Q: What does DFT-r2SCAN give for Ca2PdAu3Ga4 (P-4m2)?
A: The reflectance (450 nm) is 62 %, the reflectance (550 nm) is 72 %, the reflectance (633 nm) is 72 % and the reflectance (650 nm) is 72 %.

Q: What does DFT-r2SCAN give for Zr2Ru5AlB2 (P4/mbm)?
A: The reflectance (450 nm) is 49 %, the reflectance (550 nm) is 46 %, the reflectance (633 nm) is 46 % and the reflectance (650 nm) is 45 %.

Q: What does r2SCAN+rVV10 give for CuPtSe4 (C2/m)?
A: The reflectance (450 nm) is 60 %, the reflectance (550 nm) is 64 %, the reflectance (633 nm) is 65 % and the reflectance (650 nm) is 64 %.

Task: estimate the r2SCAN+rVV10 result for ZrP2Se (Pm).
Answer: reflectance (450 nm) 39 %, reflectance (550 nm) 42 %, reflectance (633 nm) 39 % and reflectance (650 nm) 39 %